DFT results

Within GGA-PBE, tetragonal Fe₂BaAs₂ in I4/mmm is found to have a unit cell volume of 203.9 Å³ and a number of formula units Z of 2.
Hf₃Mg₂Li₂N₆ in R3̄m was studied in r²SCAN, where its volume of the unit cell (hexagonal axes, 78 atoms) equals 834.6 Å³.
Within PBE0, ZnLuF₅ in C2/c is found to have a cell volume V of 400.7 Å³, a number of formula units Z of 4 and a volume per atom of 14.31 Å³.
Within PET-OMat-S (machine-learned potential), Ni₃Mn in R3̄m is found to have a unit cell volume (hexagonal axes, 12 atoms) of 135.0 Å³.
Within r²SCAN, ordered Ga₀.₅Sc₀.₅N in P3m1 is found to have a conventional cell volume (4 atoms) of 51.87 Å³ and a volume per atom of 12.97 Å³.
Al₂Sc₂YN₅ in R3̄m was studied in GGA-PBE, where its volume of the conventional unit cell (hexagonal axes) equals 329.1 Å³ and its number of atoms in the cell equals 30.
AsP in Cmc2₁ was studied in r2SCAN+D4, where its unit-cell volume (8 atoms) equals 173.3 Å³ and its volume per atom equals 21.66 Å³.
Within r²SCAN, W₂CaBaO₈ in I4̄ is found to have a unit-cell volume of 360.1 Å³, a number of formula units Z of 2 and a volume per atom of 15.00 Å³.
YKS₂ in R3̄m was studied in CHGNet 0.3.0+D3(BJ) (machine-learned potential), where its cell volume V (hexagonal axes) equals 302.9 Å³ and its number of atoms in the cell equals 12.
cotunnite-type CaCl₂ was studied in r2SCAN+rVV10, where its cell volume V (Z = 4) equals 271.1 Å³ and its volume per atom equals 22.59 Å³.
BiSm₂Sb in R3̄m was studied in r²SCAN, where its cell volume (hexagonal axes, Z = 3) equals 388.2 Å³ and its volume per atom equals 32.35 Å³.
Within r²SCAN, MoFeCsO₅ in Cmc2₁ is found to have a unit cell volume (32 atoms) of 719.4 Å³.
MoWTaN₃ in R3 was studied in GGA-PBEsol, where its volume of the conventional unit cell (hexagonal axes, Z = 6) equals 363.5 Å³.
Within r2SCAN-L, SnS in P63/mmc is found to have a conventional cell volume of 100.1 Å³ and a number of atoms in the cell of 4.
Within PW91, CaMnBi2 in P4/nmm (remark: not the ground state) is found to have a cell volume V (Z = 2) of 221.5 Å³ and a volume per atom of 27.69 Å³.
BNH₂ in P4₃2₁2 was studied in PET-MAD-S 1.6+D3(BJ) (machine-learned potential), where its unit cell volume equals 452.1 Å³ and its number of formula units Z equals 12.